Computed values

Calculations on NaZn2GaCl6 in C2/c with r2SCAN+rVV10 yield an occupied Cl 3p band center relative to the valence band maximum of -2.86 eV. With DFT (r2SCAN), we obtain for the 99Ru Mössbauer parameters of RuZrSc in C2/m a Ru Mössbauer shift δ (w.r.t. Ru metal) of 0.29 mm/s, a Ru quadrupole interaction eQV_zz of -1.19 mm/s, a Ru-site V_zz of -15.4 ×10²¹ V/m² and a η of the EFG at Ru of 0.64. With r2SCANh, we obtain for SnHg8Mg7Si16As32 in I-4 a net magnetization of 0.0 μB/atom. Calculations on IrMoNbZr in F-43m with DFT (r2SCAN) yield a real part of the relative permittivity at 633 nm of 14 and an ε_2 at 633 nm of 33. With r2SCAN+U+rVV10, we obtain for Re2VO9 in Cmc21 a formation energy relative to the convex hull of 0.0 meV/atom, a crystal density of 5.27 g/cm³ and a ΔE_f with SOC of -1.891 eV/atom. With r2SCAN+rVV10, we obtain for CaIrF6 in C2/m an effective hole mass 5° away from the [101] direction of 19 m_e and an effective hole mass 9° away from the [10−1] direction of 42 m_e. Calculations on ordered Sn0.3125Ge0.625Si0.0625 in P3m1 with MACE-MPA-0 (machine-learned potential) (remark: without LO-TO splitting) yield a highest Γ-point phonon frequency of 329 1/cm. Calculations on NiTa2S6 in C2/m with r2SCAN+rVV10 yield a B/G of 1.79, a longitudinal wave velocity of 3.75 km/s, a S-wave velocity V_S of 2.12 km/s, an average speed of sound of 2.36 km/s, a characteristic Debye temperature Θ of 263 K and an amorphous limit of the lattice thermal conductivity of 0.62 W m-1 K-1.